KLaSiSe4 in P21 by r²SCAN+rVV10 -> energy above the convex hull 0.0 meV atom⁻¹, atomisation energy per atom 4.47 eV atom⁻¹, ρ 4.31 g/cm3
Sr2AgCl6 in P21/c by r²SCAN+rVV10 -> energy above the convex hull 14 meV atom⁻¹, atomisation energy per atom 3.79 eV atom⁻¹, ρ 3.62 g/cm3